crystal	space group	functional	calculated smallest direct gap [eV]
monoclinic Li<sub>2</sub>NpSnSe<sub>4</sub>	P2/m, no. 10	HSE	0.64